First-principles data

BaAl4O7 (space group Pnma) / r2SCAN meta-GGA / E_form: -3.29 eV per atom
CuRb5Sb2 (space group R-3m, rhombohedral) / r2SCAN+rVV10 / E_form: -0.46 eV per atom
MnZr3Hf3Sb2 (space group P-62m, hexagonal) / r2SCAN meta-GGA / E_form: -0.53 eV per atom
Pu2AgLi3S6 (space group C2/m, monoclinic) / r2SCAN meta-GGA / E_form: -1.50 eV per atom
SnZnSb2 (space group I-42d, tetragonal) / GGA-PBEsol / E_form: -0.02 eV per atom
SrAg2AlGe (space group Imm2) / r2SCAN meta-GGA / E_form: -0.34 eV per atom
AlBiSe3 (space group R3m, rhombohedral) / r2SCAN+D3(BJ) / E_form: -0.63 eV per atom
CuLa3O5 (space group P21/c, monoclinic) / r2SCAN meta-GGA / E_form: -3.16 eV per atom
Ga2AgLu3 (space group P4/mmm, tetragonal) / r2SCAN meta-GGA / E_form: -0.51 eV per atom
Mn2HfWO8 (space group Cmmm) / r2SCAN+U / E_form: -2.51 eV per atom
Fe6MgAs4 (space group P-6m2, hexagonal) / r2SCAN meta-GGA / E_form: -0.09 eV per atom
ordered CdSn0.5Ge0.5P1.5As0.5 (space group Pm, monoclinic) / OFR2 (remark: doubtful: it includes the strain energy of another functional's geometry) / E_form: -0.05 eV per atom
MgThAsN (space group R-3m, rhombohedral) / r2SCAN meta-GGA / E_form: -1.49 eV per atom
RuRb2I6 (space group Fm-3m, cubic) / DFT-LDA (remark: doubtful: it includes the strain energy of another functional's geometry) / E_form: -0.99 eV per atom
TiSm3Sb5 (space group P63/mcm, hexagonal) / r2SCAN+rVV10 / E_form: -1.07 eV per atom
Au4CaAs2 (space group R-3m, rhombohedral) / r2SCAN meta-GGA / E_form: -0.31 eV per atom